Calculated properties

- monoclinic Li₄CdGe₂TeSe₆ [Cc]: the study of doping limits (r2SCAN+rVV10, against HSE06's band edges) p-type doping limit above the valence-band top 0.97 eV, n-type doping limit below the conduction-band bottom 1.14 eV, lower doping limit 0.97 eV